DFT results

tetragonal AlCa5Mg4 in P4/mmm, tetragonal
functional: DFT (r2SCAN)
hull distance: 41 meV per atom
atomization energy per atom: 2.19 eV atom⁻¹
electronic density of states at the Fermi level N(EF): 0.71 per eV per atom
band-structure Sommerfeld coefficient γ_band: 16.8 mJ/(mol K²)
crystal density: 1.79 g/cc

hexagonal CdGeRa in P63/mmc, hexagonal
functional: DFT (r2SCAN)
hull distance: 0.0 meV per atom
atomization energy per atom: 2.62 eV atom⁻¹
electronic density of states at the Fermi level N(EF): 0.10 per eV per atom
band-structure Sommerfeld coefficient γ_band: 0.69 mJ/(mol K²)
crystal density: 6.97 g/cc
formation energy E_f calculated with spin–orbit coupling (SOC): -0.487 eV atom⁻¹

LaAgAl4Ge2 in R-3m
functional: DFT (r2SCAN)
hull distance: 0.0 meV per atom
atomization energy per atom: 3.97 eV atom⁻¹
electronic density of states at the Fermi level N(EF): 0.20 per eV per atom
band-structure Sommerfeld coefficient γ_band: 3.84 mJ/(mol K²)
crystal density: 4.96 g/cc

trigonal CaMn2P2 in P-3m1, trigonal
functional: DFT (r2SCAN)
constant-volume heat capacity at 50 K: 21.5 J/(mol K)
constant-volume heat capacity at 100 K: 63.5 J/(mol K)
constant-volume heat capacity at 200 K: 102.0 J/(mol K)
constant-volume heat capacity at 298 K: 113.5 J/(mol K)
constant-volume heat capacity at 600 K: 122.0 J/(mol K)
constant-volume heat capacity at 1000 K: 123.5 J/(mol K)

PtGa2
functional: DFT (r2SCAN)
volume change vs. the unreacted elements: -2.71 %
formation enthalpy: -182.4 kJ/mol
energy relative to competing phases: -12.6 kJ/mol
tensile modulus: 66.7 GPa
bulk elastic modulus: 135 GPa
isotropic shear modulus G: 24 GPa

tetragonal B2GaTa5 in I4/mcm, tetragonal
functional: DFT (r2SCAN)
hull distance: 19 meV per atom
atomization energy per atom: 7.45 eV atom⁻¹
electronic density of states at the Fermi level N(EF): 0.41 per eV per atom
band-structure Sommerfeld coefficient γ_band: 7.68 mJ/(mol K²)
crystal density: 14.5 g/cc
formation energy E_f calculated with spin–orbit coupling (SOC): -0.578 eV atom⁻¹

tetragonal Ta3W5 in P4/mmm, tetragonal
functional: DFT (r2SCAN)
hull distance: 0.0 meV per atom
atomization energy per atom: 8.08 eV atom⁻¹
electronic density of states at the Fermi level N(EF): 0.42 per eV per atom
band-structure Sommerfeld coefficient γ_band: 8.00 mJ/(mol K²)
crystal density: 18.31 g/cc
formation energy E_f calculated with spin–orbit coupling (SOC): -0.115 eV atom⁻¹

orthorhombic NbW3 in Immm, orthorhombic
functional: DFT-PBEsol
lowest zone-centre optic mode frequency (negative when imaginary): 153.3 cm-1
average linear thermal expansion coefficient at 300 K: 4.527 ppm/K
mean Gruneisen parameter ⟨γ⟩ (300 K): 1.596
Cp (300 K): 95.56 J/(mol K)
entropy at 298.15 K: 125.84 J/(mol K)

rhombohedral Cu4Ru3 in R3m, rhombohedral
functional: PBEsol+DMFT
linear specific heat coefficient γ: 21.588 mJ/(mol K²)

orthorhombic InRu6Ti5 in Immm, orthorhombic
functional: DFT (r2SCAN)
hull distance: 3 meV per atom
atomization energy per atom: 6.02 eV atom⁻¹
electronic density of states at the Fermi level N(EF): 0.26 per eV per atom
band-structure Sommerfeld coefficient γ_band: 7.2 mJ/(mol K²)
crystal density: 9.02 g/cc

amorphous Al77Zr23 oxide
functional: r2SCAN+rVV10
remark: a learned potential made the glass
S_vib at T = 300 K: 1.73 k_B per atom
E_ZPE: 85.3 meV per atom

GdCoGe in Pnma
functional: DFT (r2SCAN)
hull distance: 37 meV per atom
atomization energy per atom: 4.79 eV atom⁻¹
electronic density of states at the Fermi level N(EF): 0.48 per eV per atom
band-structure Sommerfeld coefficient γ_band: 3.39 mJ/(mol K²)
crystal density: 8.75 g/cc

tetragonal Ir4Mg3Ta in P4/mmm, tetragonal
functional: DFT (r2SCAN)
hull distance: 0.0 meV per atom
atomization energy per atom: 5.82 eV atom⁻¹
electronic density of states at the Fermi level N(EF): 0.22 per eV per atom
band-structure Sommerfeld coefficient γ_band: 4.08 mJ/(mol K²)
crystal density: 14.16 g/cc
formation energy E_f calculated with spin–orbit coupling (SOC): -0.602 eV atom⁻¹

rhombohedral SSb2Se2 in R-3m, rhombohedral, element: Sb
functional: r2SCAN+rVV10, harmonic
upper-to-lower edge frequency ratio of the lowest phonon band gap (r2SCAN, 1 if no gap): 1
zero-point energy (r2SCAN): 21.8 meV per atom
vib. entropy (298 K, r2SCAN): 215.0 J/(mol K)
mean vibration frequency of antimony atoms with the r²SCAN meta-GGA: 94 cm-1
mean force constant of Sb (r2SCAN): 84 N/m
single-axis r.m.s. atomic displacement √⟨u²⟩ of Sb at T = 0 K (r2SCAN meta-GGA): 0.0456 Å

monoclinic LaO6SbSr2 in P21/c, monoclinic
functional: DFT (r2SCAN)
vibrational entropy at 50 K: 21 J/(mol K)
vibrational entropy at 100 K: 71 J/(mol K)
vibrational entropy at 200 K: 167 J/(mol K)
vibrational entropy at 298 K: 243 J/(mol K)
vibrational entropy at 600 K: 399 J/(mol K)
vibrational entropy at 1000 K: 522 J/(mol K)

tetragonal Ge6Rh4Sc in I-42m, tetragonal
functional: DFT (r2SCAN)
hull distance: 65 meV per atom
atomization energy per atom: 5.00 eV atom⁻¹
electronic density of states at the Fermi level N(EF): 0.41 per eV per atom
band-structure Sommerfeld coefficient γ_band: 10.6 mJ/(mol K²)
crystal density: 7.88 g/cc

Ba2TeBr2F in Ibam
functional: r2SCAN+rVV10
hull distance: 64 meV per atom
atomization energy per atom: 4.47 eV atom⁻¹
electronic density of states at the Fermi level N(EF): 0.17 per eV per atom
band-structure Sommerfeld coefficient γ_band: 2.40 mJ/(mol K²)
crystal density: 4.94 g/cc
formation energy E_f calculated with spin–orbit coupling (SOC): -2.671 eV atom⁻¹

RbCeRhS3 in P21/m
functional: r2SCAN+rVV10
hull distance: 145 meV per atom
atomization energy per atom: 4.84 eV atom⁻¹
electronic density of states at the Fermi level N(EF): 0.47 per eV per atom
band-structure Sommerfeld coefficient γ_band: 6.60 mJ/(mol K²)
crystal density: 4.43 g/cc

monoclinic IrRhZr2 in Pm, monoclinic
functional: DFT (r2SCAN)
hull distance: 44 meV per atom
atomization energy per atom: 6.89 eV atom⁻¹
electronic density of states at the Fermi level N(EF): 0.63 per eV per atom
band-structure Sommerfeld coefficient γ_band: 6.00 mJ/(mol K²)
crystal density: 10.97 g/cc
formation energy E_f calculated with spin–orbit coupling (SOC): -0.897 eV atom⁻¹

ScV2 in I4/mmm
functional: PBEsol+DMFT
linear specific heat coefficient γ: 9.159 mJ/(mol K²)

rhombohedral C5N3Zr8 in R-3m, rhombohedral
functional: DFT (r2SCAN)
hull distance: 6 meV per atom
atomization energy per atom: 7.53 eV atom⁻¹
electronic density of states at the Fermi level N(EF): 0.23 per eV per atom
band-structure Sommerfeld coefficient γ_band: 8.6 mJ/(mol K²)
crystal density: 6.80 g/cc

amorphous B2O3-BaO-Al2O3 (molar ratio 51:40:9)
functional: r2SCAN+rVV10
remark: a learned potential made the glass
S_vib at T = 300 K: 2.07 k_B per atom
E_ZPE: 106 meV per atom

hexagonal CuTe2Zr6 in P-62m, hexagonal
functional: DFT (r2SCAN)
hull distance: 0.0 meV per atom
atomization energy per atom: 5.32 eV atom⁻¹
electronic density of states at the Fermi level N(EF): 0.47 per eV per atom
band-structure Sommerfeld coefficient γ_band: 10.08 mJ/(mol K²)
crystal density: 7.43 g/cc
formation energy E_f calculated with spin–orbit coupling (SOC): -0.583 eV atom⁻¹

Ti4Cr2Ge5 in Ibam
functional: r2SCAN+DMFT at 600 K with a fixed double counting
magnetic-ion share of the DMFT DOS at the gap edge where that share is smaller (0 if gapless or if a wide band sets the gap): 0.00 %
electronic heat capacity coefficient by DMFT: 25.1 mJ/(mol K²)

orthorhombic NiTaTi in Fddd, orthorhombic
functional: DFT (r2SCAN)
hull distance: 16 meV per atom
atomization energy per atom: 6.02 eV atom⁻¹
electronic density of states at the Fermi level N(EF): 0.91 per eV per atom
band-structure Sommerfeld coefficient γ_band: 6.45 mJ/(mol K²)
crystal density: 10.57 g/cc
formation energy E_f calculated with spin–orbit coupling (SOC): -0.257 eV atom⁻¹

tetragonal Ag3AlCa2Ga4 in P-4m2, tetragonal
functional: DFT (r2SCAN)
hull distance: 61 meV per atom
atomization energy per atom: 3.10 eV atom⁻¹
electronic density of states at the Fermi level N(EF): 0.41 per eV per atom
band-structure Sommerfeld coefficient γ_band: 9.7 mJ/(mol K²)
crystal density: 5.82 g/cc

tetragonal AcK2O7Ru2 in I4/mmm, tetragonal
functional: DFT (r2SCAN)
hull distance: 0.0 meV per atom
atomization energy per atom: 5.09 eV atom⁻¹
electronic density of states at the Fermi level N(EF): 0.11 per eV per atom
band-structure Sommerfeld coefficient γ_band: 3.2 mJ/(mol K²)
crystal density: 6.14 g/cc
formation energy E_f calculated with spin–orbit coupling (SOC): -1.949 eV atom⁻¹

tetragonal Fe8Ge in I4/mmm, tetragonal
functional: PBEsol+DMFT at 600 K with a fixed double counting
magnetic-ion share of the DMFT DOS at the gap edge where that share is smaller (0 if gapless or if a wide band sets the gap): 0.00 %
electronic heat capacity coefficient by DMFT: 228.6 mJ/(mol K²)

cubic AlCuNiTa in F-43m, cubic
functional: DFT (r2SCAN)
lowest zone-centre optic mode frequency (negative when imaginary): 147.5 cm-1
average linear thermal expansion coefficient at 300 K: 9.230 ppm/K
mean Gruneisen parameter ⟨γ⟩ (300 K): 1.841
Cp (300 K): 95.60 J/(mol K)
entropy at 298.15 K: 133.88 J/(mol K)

tetragonal AuCoTi4 in P4/mmm, tetragonal
functional: PBEsol+DMFT
linear specific heat coefficient γ: 14.646 mJ/(mol K²)

tetragonal MgTiZn2 in P4/mmm, tetragonal
functional: DFT (r2SCAN)
hull distance: 59 meV per atom
atomization energy per atom: 2.49 eV atom⁻¹
electronic density of states at the Fermi level N(EF): 0.47 per eV per atom
band-structure Sommerfeld coefficient γ_band: 4.40 mJ/(mol K²)
crystal density: 5.28 g/cc

orthorhombic GeO4Ti in Cmmm, orthorhombic, element: Ti
functional: r2SCAN, harmonic
upper-to-lower edge frequency ratio of the lowest phonon band gap (r2SCAN, 1 if no gap): 1
zero-point energy (r2SCAN): 77.6 meV per atom
vib. entropy (298 K, r2SCAN): 88.8 J/(mol K)
mean vibration frequency of titanium atoms with the r²SCAN meta-GGA: 305 cm-1
mean force constant of Ti (r2SCAN): 338 N/m
single-axis r.m.s. atomic displacement √⟨u²⟩ of Ti at T = 0 K (r2SCAN meta-GGA): 0.0394 Å